{"formula": "Ga2AlP2As", "sg": "Cm", "xc": "HSE06@PBE", "calculated band gap [eV]": 2.13}